{"formula": "HfZr3Se6", "sg": "C2/m, No. 12", "xc": "r2SCAN", "CIE L*": 55, "a* (CIELAB colour)": 11, "b* value": -2, "C*ab": 11}